{"compound": "In2Ga9Al", "space_group": "P4/mmm", "method": "r2SCAN meta-GGA", "interband ε2 (0.5 eV)": 259, "interband ε2 (0.75 eV)": 150, "interband ε2 (1 eV)": 88, "interband ε2 (1.25 eV)": 62, "interband ε2 (1.5 eV)": 42, "interband ε2 (2 eV)": 23}
{"compound": "Sn₅RhLa", "space_group": "P4/mmm, No. 123", "method": "r2SCAN meta-GGA", "interband ε2 (0.5 eV)": 54, "interband ε2 (0.75 eV)": 55, "interband ε2 (1 eV)": 53, "interband ε2 (1.25 eV)": 44, "interband ε2 (1.5 eV)": 38, "interband ε2 (2 eV)": 30}